DFT results

## Y3Sc2InN6 (C2/m)
r²SCAN+D3(BJ) results
average volume per atom: 13.2 A^3/atom

## BaPtO3 (P63cm)
r2SCAN results
electron density-of-states effective mass: 6.9 m_0
effective density of states in the conduction band at 300 K: 4.6e+20 cm⁻³
gap to the next-higher conduction band: 0.00 eV
hole mass: 3.1 m_0
density of states effective mass of holes: 7.0 m_0
hole effective density of states (Nv) at 300 K: 4.7e+20 cm⁻³